Computed values

K5NpO4(O2)2 (space group I-4)
functional: r2SCAN + SOC
valence-band spin splitting Δv: 5 meV
conduction-band spin splitting: 21 meV

SrCuScTe3 (space group P21/m)
functional: r2SCAN + SOC
valence-band spin splitting Δv: 0.00 meV
k-linear spin-splitting coefficient of the valence band: 0.00 eV Å
conduction-band spin splitting: 0.00 meV
linear spin-splitting coefficient of the conduction band: 0.00 eV Å

natrotantite (Na2Ta4O11)
functional: r2SCAN + SOC
valence-band spin splitting Δv: 0.00 meV
k-linear spin-splitting coefficient of the valence band: 0.00 eV Å
conduction-band spin splitting: 0.00 meV
linear spin-splitting coefficient of the conduction band: 0.00 eV Å

GeF3 (space group Fm-3m)
functional: r2SCAN + SOC
valence-band spin splitting Δv: 0.00 meV
k-linear spin-splitting coefficient of the valence band: 0.00 eV Å
conduction-band spin splitting: 0.00 meV
linear spin-splitting coefficient of the conduction band: 0.00 eV Å